Crystal  Symmetry  Theory  Result
CeMg2Ni9  R-3m  r²SCAN  principal EFG component Vzz at the Mg site 0.07 ×10²¹ V/m²; electric field gradient asymmetry η at the magnesium nucleus 0.00; Mg quadrupolar coupling magnitude 0.353 MHz; Mg NQR frequency ν_NQR (highest line) 0.106 MHz
Sc2Pt3In2  C2/m  r²SCAN  principal EFG component Vzz at the Sc site -2.52 ×10²¹ V/m²; electric field gradient asymmetry η at the scandium nucleus 0.30; Sc quadrupolar coupling magnitude 13.4 MHz; Sc NQR frequency ν_NQR (highest line) 2.84 MHz; principal EFG component Vzz at the In site 10.5 ×10²¹ V/m²; electric field gradient asymmetry η at the indium nucleus 0.44
Ba4PSe2Br  P2/m  r2SCAN+rVV10  principal EFG component Vzz at the P site 0.93 ×10²¹ V/m²; electric field gradient asymmetry η at the phosphorus nucleus 0.08; principal EFG component Vzz at the Br site -3.35 ×10²¹ V/m²; electric field gradient asymmetry η at the bromine nucleus 0.23; Br quadrupolar coupling magnitude 25.0 MHz; Br NQR frequency ν_NQR (highest line) 12.6 MHz
La2MgPd4Ga3  P-4m2  r²SCAN  principal EFG component Vzz at the La site -4.34 ×10²¹ V/m²; electric field gradient asymmetry η at the lanthanum nucleus 0.44; La quadrupolar coupling magnitude 21.6 MHz; La NQR frequency ν_NQR (highest line) 4.54 MHz; principal EFG component Vzz at the Mg site 0.49 ×10²¹ V/m²; electric field gradient asymmetry η at the magnesium nucleus 0.00
Rh5PdAl4  P4/mmm  r²SCAN  principal EFG component Vzz at the Pd site -1.56 ×10²¹ V/m²; electric field gradient asymmetry η at the palladium nucleus 0.00; Pd quadrupolar coupling magnitude 24.9 MHz; Pd NQR frequency ν_NQR (highest line) 7.48 MHz
CaSc2SiN4  Cmcm  r²SCAN  principal EFG component Vzz at the Ca site -1.33 ×10²¹ V/m²; electric field gradient asymmetry η at the calcium nucleus 0.36; Ca quadrupolar coupling magnitude 1.31 MHz; Ca NQR frequency ν_NQR (highest line) 0.278 MHz; principal EFG component Vzz at the Sc site 2.79 ×10²¹ V/m²; electric field gradient asymmetry η at the scandium nucleus 0.25
Y2CuScTe5  Cmc21  r2SCAN+rVV10  principal EFG component Vzz at the Cu site 3.45 ×10²¹ V/m²; electric field gradient asymmetry η at the copper nucleus 0.01; Cu quadrupolar coupling magnitude 18.4 MHz; Cu NQR frequency ν_NQR (highest line) 9.18 MHz; principal EFG component Vzz at the Sc site -1.38 ×10²¹ V/m²; electric field gradient asymmetry η at the scandium nucleus 0.29
SrCaCuGeSi2  Fmmm  r²SCAN  principal EFG component Vzz at the Ge site 5.68 ×10²¹ V/m²; electric field gradient asymmetry η at the germanium nucleus 0.49; Ge quadrupolar coupling magnitude 26.9 MHz; Ge NQR frequency ν_NQR (highest line) 4.40 MHz; principal EFG component Vzz at the Si site -2.41 ×10²¹ V/m²; electric field gradient asymmetry η at the silicon nucleus 0.64
β-RbNdMo2O8  -  r²SCAN  principal EFG component Vzz at the Rb site 3.12 ×10²¹ V/m²; electric field gradient asymmetry η at the rubidium nucleus 0.81; Rb quadrupolar coupling magnitude 10.1 MHz; Rb NQR frequency ν_NQR (highest line) 5.57 MHz; principal EFG component Vzz at the Mo site -8.22 ×10²¹ V/m²; electric field gradient asymmetry η at the molybdenum nucleus 0.31
NiRhCu3  Cc  r²SCAN  principal EFG component Vzz at the Ni site -3.08 ×10²¹ V/m²; electric field gradient asymmetry η at the nickel nucleus 0.42; Ni quadrupolar coupling magnitude 12.1 MHz; Ni NQR frequency ν_NQR (highest line) 6.21 MHz; principal EFG component Vzz at the Rh site -5.00 ×10²¹ V/m²; electric field gradient asymmetry η at the rhodium nucleus 0.18
C18H14N2O2S2  P21/c  r2SCAN+rVV10  principal EFG component Vzz at the O site 16.9 ×10²¹ V/m²; electric field gradient asymmetry η at the oxygen nucleus 0.66; O quadrupolar coupling magnitude 10.5 MHz; O NQR frequency ν_NQR (highest line) 2.93 MHz; principal EFG component Vzz at the N site -7.56 ×10²¹ V/m²; electric field gradient asymmetry η at the nitrogen nucleus 0.22
Y4GaCBi  Cmcm  r²SCAN  principal EFG component Vzz at the Bi site -21.3 ×10²¹ V/m²; electric field gradient asymmetry η at the bismuth nucleus 0.11; Bi quadrupolar coupling magnitude 217 MHz; Bi NQR frequency ν_NQR (highest line) 36.2 MHz
Pd2AgBi2  Immm  r²SCAN  principal EFG component Vzz at the Pd site -4.91 ×10²¹ V/m²; electric field gradient asymmetry η at the palladium nucleus 0.30; Pd quadrupolar coupling magnitude 78.3 MHz; Pd NQR frequency ν_NQR (highest line) 23.1 MHz; principal EFG component Vzz at the Ag site 7.68 ×10²¹ V/m²; electric field gradient asymmetry η at the silver nucleus 0.76
Ca2Ag5Zn  Cmcm  r²SCAN  principal EFG component Vzz at the Zn site 6.42 ×10²¹ V/m²; electric field gradient asymmetry η at the zinc nucleus 0.17; Zn quadrupolar coupling magnitude 18.9 MHz; Zn NQR frequency ν_NQR (highest line) 5.65 MHz
Sr2ZnPtO6  I4/m  r²SCAN  principal EFG component Vzz at the Sr site -4.54 ×10²¹ V/m²; electric field gradient asymmetry η at the strontium nucleus 0.00; Sr quadrupolar coupling magnitude 33.5 MHz; Sr NQR frequency ν_NQR (highest line) 5.58 MHz; principal EFG component Vzz at the Zn site 2.17 ×10²¹ V/m²; electric field gradient asymmetry η at the zinc nucleus 0.00
La2AuZn4Ge3  P-4m2  r²SCAN  principal EFG component Vzz at the La site -5.39 ×10²¹ V/m²; electric field gradient asymmetry η at the lanthanum nucleus 0.49; La quadrupolar coupling magnitude 26.9 MHz; La NQR frequency ν_NQR (highest line) 5.61 MHz
double perovskite NiMnIn2O6  -  r2SCAN+U  principal EFG component Vzz at the Ni site 3.23 ×10²¹ V/m²; electric field gradient asymmetry η at the nickel nucleus 0.22; Ni quadrupolar coupling magnitude 12.7 MHz; Ni NQR frequency ν_NQR (highest line) 6.39 MHz; principal EFG component Vzz at the Mn site -1.78 ×10²¹ V/m²; electric field gradient asymmetry η at the manganese nucleus 0.96
ZnFe2V3O11  P-1  r2SCAN+U  principal EFG component Vzz at the Zn site -7.35 ×10²¹ V/m²; electric field gradient asymmetry η at the zinc nucleus 0.92; Zn quadrupolar coupling magnitude 21.7 MHz; Zn NQR frequency ν_NQR (highest line) 5.81 MHz
Rb3Zn2NiF9  P-3m1  r2SCAN+U  principal EFG component Vzz at the Zn site -0.017 ×10²¹ V/m²; electric field gradient asymmetry η at the zinc nucleus 0.47; Zn quadrupolar coupling magnitude 0.051 MHz; Zn NQR frequency ν_NQR (highest line) 0.015 MHz; principal EFG component Vzz at the Ni site 0.009 ×10²¹ V/m²; electric field gradient asymmetry η at the nickel nucleus 0.31
Na3SrEu2Bi3  Amm2  r2SCAN+rVV10  principal EFG component Vzz at the Sr site 4.32 ×10²¹ V/m²; electric field gradient asymmetry η at the strontium nucleus 0.22; Sr quadrupolar coupling magnitude 31.9 MHz; Sr NQR frequency ν_NQR (highest line) 5.29 MHz; principal EFG component Vzz at the Eu site 9.26 ×10²¹ V/m²; electric field gradient asymmetry η at the europium nucleus 0.05
Sc3Ag2Ga3  Cmcm  r²SCAN  principal EFG component Vzz at the Ag site 7.70 ×10²¹ V/m²; electric field gradient asymmetry η at the silver nucleus 0.37
HfTi2Se4  C2/m  r²SCAN  principal EFG component Vzz at the Hf site -19.4 ×10²¹ V/m²; electric field gradient asymmetry η at the hafnium nucleus 0.56; Hf quadrupolar coupling magnitude 1585 MHz; Hf NQR frequency ν_NQR (highest line) 328 MHz; principal EFG component Vzz at the Ti site -2.31 ×10²¹ V/m²; electric field gradient asymmetry η at the titanium nucleus 0.92
Ag2TeO5  Cc  r²SCAN  principal EFG component Vzz at the Te site 10.9 ×10²¹ V/m²; electric field gradient asymmetry η at the tellurium nucleus 0.17
Mo2CoPt  Pmm2  r²SCAN  principal EFG component Vzz at the Co site 1.90 ×10²¹ V/m²; electric field gradient asymmetry η at the cobalt nucleus 0.21; Co quadrupolar coupling magnitude 19.3 MHz; Co NQR frequency ν_NQR (highest line) 4.12 MHz
Tl3CuTe2Se6  C2/m  r2SCAN+rVV10  principal EFG component Vzz at the Cu site -0.30 ×10²¹ V/m²; electric field gradient asymmetry η at the copper nucleus 0.01; Cu quadrupolar coupling magnitude 1.61 MHz; Cu NQR frequency ν_NQR (highest line) 0.807 MHz; principal EFG component Vzz at the Te site -5.48 ×10²¹ V/m²; electric field gradient asymmetry η at the tellurium nucleus 0.10
RhAuBi3  P21/c  r2SCAN+rVV10  principal EFG component Vzz at the Rh site 1.38 ×10²¹ V/m²
Cs3CeAc3Se8  R-3m  r2SCAN+rVV10  principal EFG component Vzz at the Ac site 15.8 ×10²¹ V/m²; electric field gradient asymmetry η at the actinium nucleus 0.23
CaCo2AsP  I4mm  r²SCAN  principal EFG component Vzz at the P site 6.40 ×10²¹ V/m²; electric field gradient asymmetry η at the phosphorus nucleus 0.00
TiNiIrGa  I-4m2  r²SCAN  principal EFG component Vzz at the Ti site -0.97 ×10²¹ V/m²; electric field gradient asymmetry η at the titanium nucleus 0.00; Ti quadrupolar coupling magnitude 5.82 MHz; Ti NQR frequency ν_NQR (highest line) 1.25 MHz; principal EFG component Vzz at the Ni site -4.57 ×10²¹ V/m²; electric field gradient asymmetry η at the nickel nucleus 0.00
RbBaVF6  P3m1  r2SCAN+U  principal EFG component Vzz at the Rb site -0.81 ×10²¹ V/m²; electric field gradient asymmetry η at the rubidium nucleus 0.00; Rb quadrupolar coupling magnitude 2.62 MHz; Rb NQR frequency ν_NQR (highest line) 1.31 MHz; principal EFG component Vzz at the Ba site -3.53 ×10²¹ V/m²; electric field gradient asymmetry η at the barium nucleus 0.00
CsLiYCl5  C2/c  r2SCAN+rVV10  principal EFG component Vzz at the Cs site 7.97 ×10²¹ V/m²; electric field gradient asymmetry η at the cesium nucleus 0.32; Cs quadrupolar coupling magnitude 0.661 MHz; Cs NQR frequency ν_NQR (highest line) 0.140 MHz; principal EFG component Vzz at the Li site -0.035 ×10²¹ V/m²; electric field gradient asymmetry η at the lithium nucleus 0.77
CaGa6Te10  C2  r2SCAN+rVV10  principal EFG component Vzz at the Ca site -1.12 ×10²¹ V/m²; electric field gradient asymmetry η at the calcium nucleus 0.60; Ca quadrupolar coupling magnitude 1.10 MHz; Ca NQR frequency ν_NQR (highest line) 0.227 MHz